Formula; Symmetry; Case; Functional; Remark; Result; observed
cadmium(II) telluride; P6422, hexagonal; -; r2SCAN+rVV10; -; "electron density-of-states effective mass 0.076 m_0; effective density of states in the conduction band at 300 K 5.2e+17 per cm³; gap to the next-higher conduction band 2.16 eV; effective mass of holes 0.34 m_0; valence-band density-of-states effective mass 0.36 m_0; valence band effective density of states Nv at 300 K 5.4e+18 per cm³"; CdTe (F-43m): hole mass 0.63 m_e
cubic nickel diphosphide; -; -; DFT-r2SCAN; -; E_f -0.43 eV atom⁻¹; NiP2 (C2/c): formation enthalpy -0.578 eV/atom (298 K)
(H3O)In(HPO3)2; P63mc, hexagonal; -; r2SCAN and r2SCAN+rVV10; -; maximum clamped-ion Pockels coefficient 0.24 pm/V; -
MgZnS2; I-42d; -; WC; doubtful: it includes the strain energy of another functional's geometry; energy relative to the R3m phase -8.78 meV atom⁻¹; -
CsTaTeO6; P312, trigonal; -; DFT-r2SCAN; -; "mean Bader basin volume V_Bader of Cs 37.2 Å3; mean Bader basin volume V_Bader of Ta 9.3 Å3; mean Bader basin volume V_Bader of Te 8.8 Å3; mean Bader basin volume V_Bader of O 16.5 Å3"; -
lutetium digermanate; P-1, triclinic; Mg_{Lu} center, 2i site at (0.23, 0.45, 0.24), under the growth conditions most favorable for the defect; r2SCAN with HSE06 band edges; further charges may be stable; "formation energy at the VBM for charge state +1 1.92 eV; formation energy at the VBM for charge state 0 1.59 eV; formation energy at the VBM for charge state -1 2.97 eV"; -
beta1-NiZn; P4/mmm; -; DFT-r2SCAN; -; "zz component of the Ni electric-field-gradient tensor in its principal axis system 1.87 ×10²¹ V/m²; Ni quadrupolar asymmetry parameter ηQ 0.00; absolute value of eQV_zz/h at the nickel nucleus 7.31 MHz; highest-frequency Ni NQR line 3.66 MHz; zz component of the Zn electric-field-gradient tensor in its principal axis system -1.31 ×10²¹ V/m²; Zn quadrupolar asymmetry parameter ηQ 0.00"; -
ordered In0.5Al0.5N; P-4m2, tetragonal; pressurized to 6 GPa; DFT-PBEsol; doubtful; total (electronic + ionic) dielectric constant 10.4; -
Rb6HBr3F2; C2/m, monoclinic; -; r2SCAN+rVV10; -; "electron density-of-states effective mass 0.94 m_0; effective density of states in the conduction band at 300 K 2.3e+19 per cm³; gap to the next-higher conduction band 1.07 eV; effective mass of holes 9.5 m_0; valence-band density-of-states effective mass 7.6 m_0; valence band effective density of states Nv at 300 K 5.3e+20 per cm³"; -
Zr2W3TiC6; P4mm, tetragonal; lattice parameters set to Ta2W3TiC6 values; DFT-r2SCAN; -; "mean NN distance 2.154 angstrom; ⟨dNN⟩ (Zr site, 6-fold coordination) 2.213 angstrom"; -
SrZnGa2Ge; Imm2, orthorhombic; -; DFT-r2SCAN; -; "zz component of the Sr electric-field-gradient tensor in its principal axis system 2.11 ×10²¹ V/m²; Sr quadrupolar asymmetry parameter ηQ 0.33; absolute value of eQV_zz/h at the strontium nucleus 15.6 MHz; highest-frequency Sr NQR line 2.57 MHz; zz component of the Zn electric-field-gradient tensor in its principal axis system -3.03 ×10²¹ V/m²; Zn quadrupolar asymmetry parameter ηQ 0.46"; -
wurtzite MgSe; P63mc; -; r2SCAN+rVV10; -; E_f -1.45 eV atom⁻¹; MgSe (phase not stated): formation enthalpy -272.9 kJ/mol
Cd4BeSe5; I-4, tetragonal; Va_{Cd} center; r2SCAN+rVV10 with HSE06 band edges; further charges may be stable; "zero-phonon line (ZPL) for electron capture at q = -1 0.98 eV; reorganisation energy λ for electron capture by a centre of charge -1 0.52 eV; avg. phonon energy (e⁻ capture at q = -1) 26 meV; lower bound on the electron–phonon coupling strength (Huang–Rhys S) for electron capture at defect charge -1 20.3; classical ΔEb for nonradiative electron capture at charge -1 0.10 eV; vertical emission energy for radiative electron capture by the -1 state 0.46 eV"; -
Ni4InSn6; I-42m, tetragonal; -; DFT-r2SCAN; -; "interband part of Im ε(ω) at a photon energy of 0.5 eV 167; interband part of Im ε(ω) at a photon energy of 0.75 eV 74; interband part of Im ε(ω) at a photon energy of 1 eV 38; interband part of Im ε(ω) at a photon energy of 1.25 eV 23; interband part of Im ε(ω) at a photon energy of 1.5 eV 19; interband part of Im ε(ω) at a photon energy of 2 eV 19"; -
Na3P3O6N3H3·H2O; C2; -; DFT-HSE06; -; "calculated min. direct gap 6.69 eV; calculated band gap with SOC 6.57 eV"; -
ZnMnAl4Se8; P-4, tetragonal; -; r2SCAN+rVV10; -; elastic tensor component C16 1.3 GPa; -